Simulation summary

We ran DFT-PBEsol on Nb2AuC [P6_3/mmc, No. 194] and found that its volume of the unit cell is 116.9 Å³ and its number of atoms in the cell is 8.
When TiTe [Cmcm] is calculated with DFT-PBEsol, the volume of the unit cell (8 atoms) is 163.2 Å³.